DFT results

Calculations on holes in the valence band of C16H16N2O10Zn (#1) with r2SCAN with spin–orbit coupling (remark: The holes are so heavy that they may hop rather than move in bands, which the calculation assumes) yield a maximum PF/τ at 300 K of 2.8 ×10¹⁰ W/(m K² s), a maximum PF/τ at 600 K of 2.8 ×10¹⁰ W/(m K² s) and a maximum PF/τ at 900 K of 2.7 ×10¹⁰ W/(m K² s).

With r2SCAN, we obtain for AuLiSe (#70) an electron DOS effective mass of 0.28 mₑ, an electron effective density of states (Nc) at 300 K of 3.7e+18 cm⁻³, an energy separation between the two lowest conduction bands of 0.47 eV, an effective mass of holes of 0.81 mₑ, a hole DOS effective mass of 1.3 mₑ and an effective DOS Nv (T = 300 K) of 3.8e+19 cm⁻³.